First-principles data

Calculations on the Sc-Au-Al compound ScAuAl (P-62c) with DFT-r2SCAN yield a unit-cell volume (18 atoms) of 331.0 Å³.
With PET-OMat-S (machine-learned potential), we obtain for MgZnSc4Se8 (magnesium zinc scandium selenide) (F-43m) a unit cell volume of 1391 Å³, a number of formula units Z of 4 and a volume per atom of 24.83 Å³.